DFT results

Formula & Space group & Method & Result \\
\hline
CaRhO3 & P21/m & r²SCAN & ρλ figure of merit along the worst transport axis 300 ×10⁻¹⁶ Ω m²; spin polarisation of the current -100 % \\
Zr2Nb4C3As3 & C2/c & r²SCAN & ρλ figure of merit along the worst transport axis 31.1 ×10⁻¹⁶ Ω m² \\
Sr3FeGe2O9 & P-3m1 & r2SCAN+U & ρλ figure of merit along the worst transport axis 104 ×10⁻¹⁶ Ω m²; spin polarisation of the current 73 % \\
Ga$_{2}$GeSb & I$\bar{4}$2d, tetragonal & r2SCAN+rVV10 & ρλ figure of merit along the worst transport axis 16.1 ×10⁻¹⁶ Ω m² \\